compound	space group	method	lowest optical phonon at the zone centre (negative if imaginary) [cm⁻¹]
Bi1 Br1 S1	P3m1, no. 156	SevenNet-0+D3(BJ) (machine-learned potential)	66.31
Al1 Pt1 Ru1 Zn1	F-43m, no. 216	MACE-MPA-0 (machine-learned potential)	160.8